Simulation summary

* hexagonal SrCaCu₄Al₆ (P6/mmm): DFT-LDA (remark: doubtful: it includes the strain energy of another functional's geometry) formation enthalpy -0.31 eV per atom
* monoclinic yttrium oxide hydroxide, (001) surface: r²SCAN+rVV10 valence band maximum below the vacuum level 4.88 eV
* CsCl-type VTc, (210) surface: r2SCAN meta-GGA E_surf 3.51 J/m^2
* tetragonal Mg₅OSe₄ (I4̄m2): DFT-LDA atomic volume 21.8 Å3/atom
* monoclinic MnAmI₆ (C2/m): HSE06 hybrid DFT maximum absolute local magnetic moment on Am (atomic-sphere integration) 5.93 μB, maximum absolute local magnetic moment on Mn (atomic-sphere integration) 4.49 μB, maximum absolute local magnetic moment on I (atomic-sphere integration) 0.14 μB
* cubic Ag₃In₈Ga (Pm3̄m): r2SCAN meta-GGA average Bader volume per Ag atom 22.7 Å³, average Bader volume per In atom 25.2 Å³, average Bader volume per Ga atom 21.6 Å³
* hexagonal BaGeTeO₆ (P6̄c2): HSE06 hybrid DFT computed Eg^dir 5.26 eV
* orthorhombic TiMoN₂ (Pmmn), (011) surface, terminated by Ti over 2 N: r2SCAN meta-GGA tensile surface stress τ averaged over in-plane directions 4.2 N/m